crystal; symmetry; functional; result
Hf4NiGa; P4/mcc, #124; r²SCAN; "formation energy relative to the convex hull 26 meV/atom; cohesive energy 5.87 eV/atom; N(EF) 0.92 per eV per atom; band-structure Sommerfeld coefficient γ_band 13.08 mJ/(mol K²); density 12.45 g/cm^3; formation energy with SOC -0.380 eV/atom"
Ti4Cr2Si5; Ibam, #72; r²SCAN; "formation energy relative to the convex hull 18 meV/atom; cohesive energy 5.09 eV/atom; N(EF) 0.51 per eV per atom; band-structure Sommerfeld coefficient γ_band 13.3 mJ/(mol K²); density 4.77 g/cm^3"
YCu2Zn3; P6/mmm; r²SCAN; "formation energy relative to the convex hull 0.0 meV/atom; cohesive energy 3.06 eV/atom; N(EF) 0.44 per eV per atom; band-structure Sommerfeld coefficient γ_band 6.30 mJ/(mol K²); density 7.29 g/cm^3"
MgMnAl9; P6_3/mmc, #194; r²SCAN; "formation energy relative to the convex hull 149 meV/atom; cohesive energy 3.33 eV/atom; N(EF) 0.48 per eV per atom; band-structure Sommerfeld coefficient γ_band 12.3 mJ/(mol K²); density 2.77 g/cm^3"
SrPtZn11; C2/m, #12; r²SCAN; "formation energy relative to the convex hull 70 meV/atom; cohesive energy 2.07 eV/atom; N(EF) 0.33 per eV per atom; band-structure Sommerfeld coefficient γ_band 10.1 mJ/(mol K²); density 8.00 g/cm^3; formation energy with SOC -0.241 eV/atom"
Ba2Au4GeSb3; P-4m2; r²SCAN+rVV10; "formation energy relative to the convex hull 15 meV/atom; cohesive energy 3.85 eV/atom; N(EF) 0.31 per eV per atom; band-structure Sommerfeld coefficient γ_band 7.3 mJ/(mol K²); density 9.83 g/cm^3; formation energy with SOC -0.643 eV/atom"
Lu2OsB6; Pbam, #55; r²SCAN; "formation energy relative to the convex hull 0.0 meV/atom; cohesive energy 6.77 eV/atom; N(EF) 0.07 per eV per atom; band-structure Sommerfeld coefficient γ_band 1.53 mJ/(mol K²); density 10.97 g/cm^3; formation energy with SOC -0.773 eV/atom"
Mg3In2Sn; Cmmm; r²SCAN; "formation energy relative to the convex hull 96 meV/atom; cohesive energy 2.29 eV/atom; N(EF) 0.36 per eV per atom; band-structure Sommerfeld coefficient γ_band 5.10 mJ/(mol K²); density 5.00 g/cm^3; formation energy with SOC -0.088 eV/atom"
La2CoZnBi; P4/mmm, #123; r²SCAN+rVV10; "formation energy relative to the convex hull 123 meV/atom; cohesive energy 4.07 eV/atom; N(EF) 0.33 per eV per atom; band-structure Sommerfeld coefficient γ_band 3.85 mJ/(mol K²); density 7.97 g/cm^3; formation energy with SOC -0.527 eV/atom"
Tl2Mn2InSe6; C2/m, #12; r²SCAN+rVV10; "formation energy relative to the convex hull 45 meV/atom; cohesive energy 3.40 eV/atom; N(EF) 0.32 per eV per atom; band-structure Sommerfeld coefficient γ_band 8.4 mJ/(mol K²); density 6.60 g/cm^3; formation energy with SOC -0.606 eV/atom"
CaHfRu6B4; Pmmm, #47; r²SCAN; "formation energy relative to the convex hull 65 meV/atom; cohesive energy 6.33 eV/atom; N(EF) 0.58 per eV per atom; band-structure Sommerfeld coefficient γ_band 16.3 mJ/(mol K²); density 9.37 g/cm^3; formation energy with SOC -0.410 eV/atom"
TaNbPd; P4/nmm, #129; r²SCAN; "formation energy relative to the convex hull 0.0 meV/atom; cohesive energy 6.43 eV/atom; N(EF) 0.70 per eV per atom; band-structure Sommerfeld coefficient γ_band 4.98 mJ/(mol K²); density 12.44 g/cm^3; formation energy with SOC -0.268 eV/atom"